Simulation summary

1. In2Ni21P6 (No. 225): GGA-PBE unit-cell volume 1364 Å³, number of atoms in the cell 116
2. AuLiKFrTe2 (No. 156): GGA-PBEsol unit-cell volume (Z = 1) 201.1 Å³
3. Ga2NP (No. 156): r²SCAN volume of the conventional unit cell 62.52 Å³, number of atoms in the cell 4, volume per atom 15.63 Å³
4. BiMn2O6 (P-31m): HSE conventional cell volume (Z = 2) 197.8 Å³